When Sr3Pd2Au2Ge4 in Immm is calculated with DFT-r2SCAN, the states at the Fermi level per eV per atom of its element (Sr 4d) is 0.50, the states at the Fermi level per eV per atom of its element (Pd 4d) is 0.37, the states at the Fermi level per eV per atom of its element (Au 5d) is 0.088, the states at the Fermi level per eV per atom of its element (Ge 4s) is 0.041 and the states at the Fermi level per eV per atom of its element (Ge 4p) is 0.60.
We ran PBEsol+D3 on K4H2ClBr in P2/m ((001) in-plane biaxial strain of -1.5%) and found that its lowest optical phonon at the zone centre (negative if imaginary) is 53.16 cm⁻¹.
When ThTeF2 in Pmmn is calculated with DFT-PBEsol, the elastic Debye temperature is 267.6 K.
When ZnInMoO4 in Imma is calculated with r2SCAN+U, the nearest neighbours (Zn–O) is 2.00 Å, the nearest neighbours (Mo–O) is 2.14 Å and the nearest neighbours (In–O) is 2.17 Å.